Computed values

Within r²SCAN, Cu7Si (space group Fm-3m, #225) (+1% strain along the [110] axis, no transverse cell relaxation) is found to have an avg. NN distance rNN of 2.534 Å, a shortest Si–neighbor distance in the first coordination shell of 2.534 Å and a longest Si bond length in the first coordination shell of 2.560 Å.
Within HSE06, the (100) surface of Cs2UO4 (space group I4/mmm) (6.6 Å film) is found to have an avg. NN distance rNN of 2.275 Å, an extent of the slab's atomic coordinates along the surface normal of 4.468 Å and a shortest nearest-neighbor distance of 1.819 Å.
The (100) surface of SrAg3Ga (space group I4mm, #107) (9.4 Å thick film) was studied in r²SCAN, where its avg. NN distance rNN equals 2.701 Å, its extent of the slab's atomic coordinates along the surface normal equals 8.000 Å and its shortest nearest-neighbor distance equals 2.542 Å.
In2Ga4Te3S3 (space group Cm, #8) (under +4.5% shear between [010] and [001]) was studied in r2SCAN+D3(BJ), where its avg. NN distance rNN equals 2.482 Å, its shortest Ga–neighbor distance in the first coordination shell equals 2.318 Å and its longest Ga bond length in the first coordination shell equals 2.703 Å.
Within r²SCAN, Rh2NiCuAl4 (space group Amm2) (on the lattice of Co2NiCuAl4) is found to have an avg. NN distance rNN of 2.460 Å and an avg. NN distance at the Rh site (14 neighbors) of 2.645 Å.
Within HSE06, SrHfO3 (space group R-3c) (on the lattice of SrTiO3) is found to have an avg. NN distance rNN of 2.063 Å and an avg. NN distance at the Hf site (6 neighbors) of 1.987 Å.
Al3PAs2 (space group Pmm2, #25) (lattice fixed to that of Ga3PAs2) was studied in r²SCAN, where its avg. NN distance rNN equals 2.405 Å and its avg. NN distance at the Al site (4 neighbors) equals 2.422 Å.
Within r²SCAN, La2Cu2Au3 (space group C2/m, #12) (lattice fixed to that of La2Pd2Au3) is found to have an avg. NN distance rNN of 2.832 Å and an avg. NN distance at the Cu site (10 neighbors) of 2.983 Å.
Within r²SCAN, the (001) surface of Rh2AsSb (space group P21/c, #14) (8.7 Å thick film) is found to have an avg. NN distance rNN of 2.464 Å, an extent of the slab's atomic coordinates along the surface normal of 8.097 Å and a shortest nearest-neighbor distance of 2.324 Å.
A (100) slab of BaRhPdSb2 (slab thickness of about 9 Å, indexed in the ordered cell, Rh atoms nearest the surface replaced with Co) was studied in PBEsol, where its avg. NN distance rNN equals 2.701 Å, its thickness between the outermost atoms equals 7.271 Å and its nearest-neighbour distance from a substitution site to the rest of the slab equals 2.473 Å.
Within r2SCAN+D3(BJ), Bi3SbS4Br4 (space group P1, #1) ((100) biaxial strain, ε∥ = +2.4%, ε⊥ = 0) is found to have an avg. NN distance rNN of 2.698 Å, a shortest Sb–neighbor distance in the first coordination shell of 2.471 Å and a longest Sb bond length in the first coordination shell of 2.552 Å.
Within r²SCAN, the (10-10) surface of V5Cr (space group P63/mmc, #194) (8.5 Å thick film) is found to have an avg. NN distance rNN of 2.434 Å, an extent of the slab's atomic coordinates along the surface normal of 7.317 Å and a shortest nearest-neighbor distance of 2.261 Å.